First-principles data

1. rhombohedral SnMoS₄ (R3m): r2SCAN+D3(BJ) (remark: doubtful: the gap is so narrow that the bands may be inverted) average electron effective mass 0.54 m₀
2. orthorhombic HfIr₆Al₅ (Immm): r²SCAN compression modulus 242 GPa
3. BaYbMgAs2 (Cmc21): HSE06 calculated minimum vertical gap between the valence and conduction bands 0.79 eV, calculated band gap including spin-orbit coupling 0.32 eV, calculated minimum direct band gap with spin-orbit coupling 0.41 eV
4. alpha-BiFeO₃, uniaxial [0001] strain of -1%: MACE-MPA-0 (machine-learned potential) frequency of the lowest Γ-point optical mode (negative values denote imaginary frequencies) 83.00 1/cm
5. monoclinic BiGaTe (Pm): r2SCAN+rVV10 shifted to the HSE06 gap calculated absorption onset relative to the band gap 0.34 eV, direct absorption onset at α = 10 μm⁻¹ 2.13 eV, absorption coefficient at 589 nm from direct transitions 9.3 per μm, ideal solar conversion efficiency of a 0.5 micron thick PV cell without phonon-assisted absorption 23.8 %
6. cubic ZnCr₄Se₈ (F4̄3m): r²SCAN PDOS(E_F) of zinc 3d orbitals per eV per atom of Zn 0.006, PDOS(E_F) of chromium 3d orbitals per eV per atom of Cr 0.14, PDOS(E_F) of selenium 4p orbitals per eV per atom of Se 0.15
7. orthorhombic Ge₃Si (Pmma), (010) plane strained biaxially by +3%, remaining dimensions unchanged: Tersoff (force field) (remark: without LO-TO splitting) ω_max(Γ) 401 1/cm
8. orthorhombic La₂HfO₅ (Pnma), O-site vacancy (V(O)): r2SCAN, against HSE06's band edges acceptor CTL w.r.t. VBM 4.76 eV
9. rhombohedral YTa₆Cl₁₈ (R3̄): r2SCAN+rVV10 shifted to the HSE06 gap absorption coefficient at 589 nm from direct transitions 1.3 per μm
10. LiAgV2O4F4 (P2/c), electrons: r2SCAN + spin-orbit coupling (remark: The electrons are so heavy that they may hop rather than move in bands, which the calculation assumes) S at carrier concentration 1e+18 cm⁻³ and T = 600 K -857 uV/K, S at carrier concentration 1e+19 cm⁻³ and T = 600 K -658 uV/K, S at carrier concentration 1e+20 cm⁻³ and T = 600 K -460 uV/K, S at carrier concentration 1e+21 cm⁻³ and T = 600 K -258 uV/K
11. triclinic Sr₂Ru₇O₁₈ (P1̄), neutral O-site vacancy (V(O)), O-rich chemical potentials, position 2i, (x, y, z) = (0.32, 0.52, 0.48): r²SCAN formation enthalpy 2.85 eV
12. tetragonal Y₂Pd₄ZnAl₃ (P4̄m2): r²SCAN spectral extent of optical hyperbolicity 0.00 eV, mean interband ε″ (800–2500 nm) 32